* AgAu4Zn15 (P4/mmm): r2SCAN meta-GGA interband ε2 (3 eV) 6.4, interband ε2 (5 eV) 2.9
* RbPb2CeCl8 (P2/m): r2SCAN+U volume 34 Å³/atom